Computed values

Calculations on EuPdP (P63/mmc) with r2SCAN yield a magnetic moment per atom of 2.19 μB per atom.
Calculations on a sheet of MnGeS4 (C2/m) (1 layer) with rVV10 yield a cleaving energy of 0.41 J/m^2.